Calculated properties

We ran r2SCAN on TaW3 intermetallic [#8] and found that its maximum ρλ over the transport axes is 12.8 ×10⁻¹⁶ Ω m².
When NbCo4Al intermetallic [#216] is calculated with LDA, the density of electronic states g(E) within roughly 0.2 eV on either side of the Fermi level is 1.173 states/eV per atom.
When Os2Lu2Si2C [#12] is calculated with r2SCAN, the unscreened free-carrier plasma energy ħω_p is 2.74 eV, the smallest principal value of unscreened ħω_p is 2.46 eV, the lowest plasmon frequency is 19.60 eV, the solar absorptance of an opaque sample is 53 %, the visible light transmission (VLT) through a 10 nm film is 30 % and the spectral width of the hyperbolic regime is 0.00 eV.
We ran r2SCAN+rVV10 on P-1 HfZrO4(110) [baddeleyite (110)] on R3c LiNbO3(11-20) and found that its W_sep is 2.08 J/m^2, its shortest nearest-neighbor distance across the interface is 2.01 Å and its interfacial dipole is -0.703 eV.
We ran r2SCAN+rVV10 shifted to the HSE06 gap on C10H16N8O3 [#80] and found that its direct optical absorption onset E_onset at 1 μm⁻¹ is 4.22 eV, its calculated E_onset − Eg is 0.06 eV, its direct optical absorption onset E_onset at 10 μm⁻¹ is 4.22 eV, its direct contribution to the absorption coefficient at 589 nm is 0.00 per μm and its theoretical maximum power conversion efficiency of a 0.5 μm thick solar cell from direct absorption is 0.0 %.
When Fe2AlB2 [I41/amd] is calculated with r2SCAN, the E_f is -0.31 eV/atom.
When the (111) surface of AgAu5 [Cm] is calculated with r2SCAN, the surface energy per unit area is 0.91 J/m^2.
When Fe2Zn intermetallic [#164] is calculated with r2SCAN, the number of electrons in occupied 3d states per Fe atom is 6.9, the Fe 3d-band center vs. EF (occupied states) is -2.09 eV, the number of electrons in occupied 3d states per Zn atom is 9.9 and the Zn 3d-band center vs. EF (occupied states) is -7.30 eV.
We ran r2SCAN on the (010) face of hafnium(IV) nitride [#13] and found that its surface energy per unit area is 1.50 J/m^2.
We ran r2SCAN on Ba2Ga2Sn intermetallic [#12] and found that its net spin moment is 0.00 Bohr magnetons per atom.
When Pd2FeCo intermetallic [#44] is calculated with PBEsol, the orbital moment m_orb of the most strongly magnetic element is 0.046 μB.
We ran BEEF-vdW on Sc8Ru2ZnCu [I4/mmm] and found that its density of electronic states g(E) within roughly 0.4 eV on either side of the Fermi level is 1.080 states/eV per atom.
We ran r2SCAN with HSE06 band edges on v_Mg in Mg3CaSiN4 [#88] (16f position, fractional coordinates 0.02, 0.09, 0.06, synthesis conditions most favouring the defect) and found that its formation energy at the VBM for charge state +4 is 1.65 eV, its formation energy at the VBM for charge state +1 is 3.44 eV and its formation energy at the VBM for charge state -1 is 4.97 eV.
We ran r2SCAN on cobalt(III) sulfide [#163] and found that its Bader partial charge averaged over Co sites is 0.80 e and its Bader partial charge averaged over S sites is -0.53 e.
We ran DD-RSH-CAM on B_Si in TiFeRuSi (titanium iron ruthenium silicide) [#216] and found that its (0/1−) acceptor level above the valence band is 0.00 eV and its (0/1−) acceptor level below the conduction band is 1.25 eV.
We ran r2SCAN on BaNiCuGe (barium nickel copper germanide) [#160] and found that its ε1 at 633 nm is -2.4 and its ε2 at 633 nm is 11.
We ran r2SCAN+rVV10 on tantalum disulfide [#166] and found that its spectral width of the hyperbolic regime is 0.44 eV and its interband ε2 averaged over 800–2500 nm is 4.7.
When sodium tetrafluoroberyllate [#14] (T = 300 K) is calculated with r2SCAN, the lattice thermal conductivity is 1.3 W/mK, the isotopically pure lattice thermal conductivity is 1.3 W/mK, the κ_lat (grain size 100 nm) is 1.2 W/mK, the lattice thermal diffusivity (D_lat) is 0.49 mm²/s, the ρc_v is 2.73 MJ/(m³ K) and the anharmonic phonon line width in % of frequency (heat-capacity-weighted average) is 7.0.
We ran r2SCAN on SrPt2Al3 intermetallic [#12] and found that its reflectance at 450 nm is 45 %, its reflectance at 550 nm is 65 %, its reflectance at 633 nm is 70 % and its reflectance at 650 nm is 70 %.
We ran HSE06 on neutral Ge_Sr in SrGeN2 [#122] (32-atom supercell, elemental reference states) (remark: doubtful: it includes the strain energy of another functional's geometry) and found that its energy of formation is 4.48 eV.
When HfCuLiSeS2 [#63] is calculated with r2SCAN shifted to the HSE06 gap, the refractive index for 589 nm light polarised parallel to the a-axis is 3.08, the index of refraction for b-polarized light (589 nm) is 2.89 and the nc(589 nm) is 3.53.
We ran r2SCAN+rVV10 on Cs3Ca2PaTe6 (cesium calcium protactinium telluride) [#12] and found that its energy separation between the two highest valence bands is 0.00 eV.
When InGa2N3 (indium gallium nitride) [#36] is calculated with r2SCAN, the refractive index na (E ∥ a) is 2.467, the refractive index for polarisation parallel to the b-axis is 2.469 and the refractive index for light polarized along the c axis is 2.496.
When Ba3Ca2 intermetallic [#63] is calculated with r2SCAN, the plasma frequency is 1.06 eV, the Fermi-surface rms average of vF is 2.19 ×10⁵ m/s, the ρλ is 110 ×10⁻¹⁶ Ω m², the lowest plasma frequency ωp is 0.64 eV, the largest principal plasma frequency is 1.59 eV and the ρλ along the most favorable axis is 52.7 ×10⁻¹⁶ Ω m².
When CaZnF4 (calcium zinc fluoride) [#36] is calculated with r2SCAN, the bulk modulus B0 is 75 GPa.
We ran r2SCAN+U+rVV10 on MnLi4Br6F [#216] and found that its electric field gradient asymmetry η at the bromine nucleus is 0.74, its unsigned quadrupole coupling constant (QCC) of Br is 197 MHz, its highest NQR transition frequency for Br is 107 MHz and its Vzz at the F nucleus is 0.00 ×10²¹ V/m².
We ran r2SCAN+U+rVV10 shifted to the HSE06 gap on TlCoCl4 (thallium cobalt chloride) [#2] and found that its refractive index at 589 nm in a direction 35° from the a axis is 2.27, its refractive index n for 589 nm light polarised at 27° to the c axis is 2.35 and its refractive index at 589 nm in a direction 21° from the b axis is 2.66.
When CrRh5 intermetallic [#123] is calculated with MS-B86bl, the E_f is -0.01 eV/atom.
When Ce2NiGa12 [P4/nbm] is calculated with r2SCAN, the largest spin magnetic moment in an atom-centered sphere is 0.97 μB and the energy difference E_non-AM − EAM between the most stable non-altermagnetic and altermagnetic orders is -17 meV per magnetic atom.
We ran r2SCAN on Y2Rh4GaGe3 [P-4m2] and found that its C_abs/V of a small sphere in water (400–700 nm) is 21 μm²/μm³ and its C_abs/V of a small sphere in water (700–1350 nm) is 6.2 μm²/μm³.
We ran r2SCAN+U on La2ZnMoO6 (lanthanum zinc molybdenum oxide) [#2] and found that its rigidity modulus is 51.1 GPa, its Young's modulus (Y) is 138 GPa, its transverse contraction ratio is 0.35, its crystal density is 6.92 g/cc, its bulk modulus of elasticity is 150 GPa and its Ranganathan–Ostoja-Starzewski anisotropy index is 0.59.
When MgIn2SnO6 (magnesium indium tin oxide) [#164] is calculated with rVV10, the cell volume per atom is 13.4 Å^3/atom.